Calculated properties

When hexagonal PaCuGe (P-6m2, #187) is calculated with r2SCAN meta-GGA, the energy above hull is 7 meV/atom, the cohesive energy is 5.12 eV/atom, the states at Fermi level is 0.37 per eV per atom, the unenhanced Sommerfeld coefficient is 2.64 mJ/(mol K²), the density is 10.73 g/cm³ and the formation energy with spin-orbit coupling is -0.437 eV/atom. When Sc2AuN (Cmcm) is calculated with r2SCAN meta-GGA, the energy above hull is 122 meV/atom, the cohesive energy is 5.46 eV/atom, the states at Fermi level is 0.62 per eV per atom, the unenhanced Sommerfeld coefficient is 5.88 mJ/(mol K²), the density is 8.06 g/cm³ and the formation energy with spin-orbit coupling is -1.416 eV/atom. We ran r2SCAN meta-GGA on rhombohedral V4Mo3 (R-3m, #166) and found that its energy above hull is 2 meV/atom, its cohesive energy is 5.20 eV/atom, its states at Fermi level is 0.82 per eV per atom, its unenhanced Sommerfeld coefficient is 13.58 mJ/(mol K²) and its density is 8.24 g/cm³. We ran r²SCAN+rVV10 on orthorhombic BaSr2Pd (Cmcm, #63) and found that its energy above hull is 22 meV/atom, its cohesive energy is 2.96 eV/atom, its states at Fermi level is 0.50 per eV per atom, its unenhanced Sommerfeld coefficient is 4.76 mJ/(mol K²) and its density is 4.27 g/cm³. When cubic ZrNbFe2 (Fm-3m, #225) is calculated with r2SCAN meta-GGA, the energy above hull is 176 meV/atom, the cohesive energy is 5.34 eV/atom, the states at Fermi level is 0.72 per eV per atom, the unenhanced Sommerfeld coefficient is 6.80 mJ/(mol K²) and the density is 8.01 g/cm³. We ran r2SCAN meta-GGA on tetragonal Hf2Ni4AlSi3 (P-4m2, #115) and found that its energy above hull is 56 meV/atom, its cohesive energy is 5.65 eV/atom, its states at Fermi level is 0.48 per eV per atom, its unenhanced Sommerfeld coefficient is 11.3 mJ/(mol K²), its density is 8.60 g/cm³ and its formation energy with spin-orbit coupling is -0.751 eV/atom. When Ba2RhPd3Bi4 (P-4m2) is calculated with r²SCAN+rVV10, the energy above hull is 19 meV/atom, the cohesive energy is 4.02 eV/atom, the states at Fermi level is 0.59 per eV per atom, the unenhanced Sommerfeld coefficient is 13.8 mJ/(mol K²), the density is 9.87 g/cm³ and the formation energy with spin-orbit coupling is -0.607 eV/atom. When hexagonal NaPt3B (P6/mmm, #191) is calculated with r2SCAN meta-GGA, the energy above hull is 0.0 meV/atom, the cohesive energy is 5.37 eV/atom, the states at Fermi level is 0.27 per eV per atom, the unenhanced Sommerfeld coefficient is 3.20 mJ/(mol K²), the density is 13.91 g/cm³ and the formation energy with spin-orbit coupling is -0.472 eV/atom.